Simulation summary

K2La2Se3 (R-3m) | rev-vdW-DF2 | unit cell volume (hexagonal axes, Z = 3) 743.8 Å³